When Zr2Ta2CoIrSi4 [C222] is calculated with DFT-PBEsol, the net moment is 0.1 μB per atom.